At$_{2}$SnSr$_{3}$ (space group Immm, orthorhombic) / r²SCAN+rVV10 shifted to the HSE06 gap / refractive index along the a axis at 589 nm: 3.08 / real part of the refractive index for E ∥ b at 589 nm: 3.05 / refractive index for 589 nm light polarised parallel to the c-axis: 3.23
OY$_{4}$Zn$_{2}$ (space group C2/m, monoclinic) / r²SCAN, from the optical spectrum / free-carrier plasma energy: 2.60 eV
Ba$_{3}$Hf$_{2}$O$_{5}$S$_{2}$ (space group I4/mmm, tetragonal), holes / r²SCAN with spin–orbit coupling / absolute Seebeck coefficient S(T = 300 K) at doping level N = 1e+18 cm⁻³: 687 uV/K / absolute Seebeck coefficient S(T = 300 K) at doping level N = 1e+19 cm⁻³: 489 uV/K / absolute Seebeck coefficient S(T = 300 K) at doping level N = 1e+20 cm⁻³: 295 uV/K / absolute Seebeck coefficient S(T = 300 K) at doping level N = 1e+21 cm⁻³: 122 uV/K
linzhiite (FeSi$_{2}$) / r²SCAN / lowest optical-branch frequency at the BZ center (negative for an imaginary mode): 240.3 cm^-1
Pd(111) on top of Y$_{2}$SiO$_{5}$(−111) / r²SCAN+rVV10 with HSE06 band edges / barrier height Φ$_{Bn}$: 3.71 eV
CaSn$_{2}$SrZn$_{2}$ (space group P-3m1, trigonal) / r²SCAN / Zn–Sn nearest-neighbor distance: 2.65 angstrom / Ca–Zn nearest-neighbor distance: 3.30 angstrom / Sr–Sn nearest-neighbor distance: 3.50 angstrom
Ga$_{3}$In$_{3}$N$_{8}$Sc$_{2}$ (space group Cm, monoclinic), neutral antisite In on the Ga sublattice (In$_\text{Ga}$) (site 2 of 3), 32-atom supercell / HSE06 / mean outward relaxation of the nearest neighbours around the defect: 0.142 angstrom / maximum displacement of a host atom from its unrelaxed position: 0.163 angstrom
PtTe (space group R-3m, rhombohedral) / r²SCAN+rVV10 / G-modulus: 29 GPa / elastic modulus (E): 76 GPa
zinc-blende AlAs (space group F-43m, cubic), holes / HSE06 with spin–orbit coupling / absolute Seebeck coefficient S(T = 300 K) at doping level N = 1e+18 cm⁻³: 491 uV/K / absolute Seebeck coefficient S(T = 300 K) at doping level N = 1e+19 cm⁻³: 297 uV/K / absolute Seebeck coefficient S(T = 300 K) at doping level N = 1e+20 cm⁻³: 133 uV/K / absolute Seebeck coefficient S(T = 300 K) at doping level N = 1e+21 cm⁻³: 49 uV/K
AsCeRh (space group Pnma, orthorhombic) / r²SCAN / ΔE to next VB (same spin): 0.00 eV
CaGa$_{4}$Sr (space group Imm2, orthorhombic) / r²SCAN / volume: 22.2 Å³ per atom
P$_{2}$S$_{8}$Te (space group C2/m, monoclinic) / HSE06 / ε$_{inf}$: 7.04 / refractive index n: 2.65 / optical anisotropy Δn: 1.353 / below-bandgap Fresnel reflectance: 0.205 / α$_{e}$: 46.2 Å³ per formula unit